Au15Pd2Ba2 [R-3m]; r2SCAN; energy above hull: 19 meV/atom; cohesive energy: 3.67 eV/atom; states at Fermi level: 0.28 per eV per atom; unenhanced Sommerfeld coefficient: 12.3 mJ/(mol K²); density: 14.98 g/cm³; formation energy with spin-orbit coupling: -0.330 eV/atom
ZnPd5 [P-62m]; r2SCAN; energy above hull: 31 meV/atom; cohesive energy: 3.88 eV/atom; states at Fermi level: 1.15 per eV per atom; unenhanced Sommerfeld coefficient: 16.26 mJ/(mol K²); density: 11.25 g/cm³
Ga4CuRh3Sr2 [P-4m2]; r2SCAN; energy above hull: 68 meV/atom; cohesive energy: 4.11 eV/atom; states at Fermi level: 0.51 per eV per atom; unenhanced Sommerfeld coefficient: 12.0 mJ/(mol K²); density: 7.25 g/cm³
Sr2MgPtO6 [R-3]; r2SCAN; isochoric heat capacity (50 K): 41 J/(mol K); isochoric heat capacity (100 K): 95 J/(mol K); isochoric heat capacity (200 K): 166 J/(mol K); isochoric heat capacity (298 K): 200 J/(mol K); isochoric heat capacity (600 K): 234 J/(mol K); isochoric heat capacity (1000 K): 244 J/(mol K)
Zn9GaAl2 [P4/mmm]; r2SCAN; energy above hull: 48 meV/atom; cohesive energy: 1.89 eV/atom; states at Fermi level: 0.29 per eV per atom; unenhanced Sommerfeld coefficient: 8.3 mJ/(mol K²); density: 6.60 g/cm³
Li4O6 [Cc]; r2SCAN; energy above hull: 90 meV/atom; cohesive energy: 3.47 eV/atom; states at Fermi level: 0.30 per eV per atom; unenhanced Sommerfeld coefficient: 7.0 mJ/(mol K²); density: 2.22 g/cm³
Mo3Hf3AsP2 [P-62m]; r2SCAN; energy above hull: 76 meV/atom; cohesive energy: 5.95 eV/atom; states at Fermi level: 0.37 per eV per atom; unenhanced Sommerfeld coefficient: 7.83 mJ/(mol K²); density: 11.01 g/cm³; formation energy with spin-orbit coupling: -0.883 eV/atom
Zn2V3N [P4132]; r2SCAN; energy above hull: 0.0 meV/atom; cohesive energy: 4.27 eV/atom; states at Fermi level: 0.27 per eV per atom; unenhanced Sommerfeld coefficient: 3.84 mJ/(mol K²); density: 7.13 g/cm³
Ga16Co3Sm4 [P4/mmm]; PBEsol+DMFT at 600 K with a fixed double counting (remark: 4f levels left out); magnetic ions' share of the states at the poorer edge of the gap by DMFT, taken as 0 if there is no gap or a wide band sets it: 0.00 %; electronic heat capacity coefficient by DMFT: 11.06 mJ/(mol K²)
CrW2V5 [I4/mmm]; PBEsol+DMFT; electronic heat capacity coefficient γ: 27.752 mJ/(mol K²)
CuNb4Si [P4/mcc]; r2SCAN; energy above hull: 52 meV/atom; cohesive energy: 6.00 eV/atom; states at Fermi level: 0.85 per eV per atom; unenhanced Sommerfeld coefficient: 12.06 mJ/(mol K²); density: 7.93 g/cm³
LuTiSi [P4/nmm]; r2SCAN; energy above hull: 0.0 meV/atom; cohesive energy: 5.29 eV/atom; states at Fermi level: 0.44 per eV per atom; unenhanced Sommerfeld coefficient: 3.15 mJ/(mol K²); density: 7.14 g/cm³
Nb6ON5 [I4/mmm]; PBEsol+DMFT; electronic heat capacity coefficient γ: 19.68 mJ/(mol K²)
Ca2NbWN5 [Cmc21]; r2SCAN; vibrational entropy (50 K): 12.6 J/(mol K); vibrational entropy (100 K): 45.0 J/(mol K); vibrational entropy (200 K): 116.1 J/(mol K); vibrational entropy (298 K): 176.4 J/(mol K); vibrational entropy (600 K): 309.6 J/(mol K); vibrational entropy (1000 K): 417.6 J/(mol K)
monoclinic YKRb2F6; r2SCAN; isochoric heat capacity (50 K): 88 J/(mol K); isochoric heat capacity (100 K): 155 J/(mol K); isochoric heat capacity (200 K): 210 J/(mol K); isochoric heat capacity (298 K): 229 J/(mol K); isochoric heat capacity (600 K): 244 J/(mol K); isochoric heat capacity (1000 K): 247 J/(mol K)
1T-VS2, +2.4% uniaxial deformation along [11-20]; PBEsol+DMFT; electronic heat capacity coefficient γ: 11.583 mJ/(mol K²)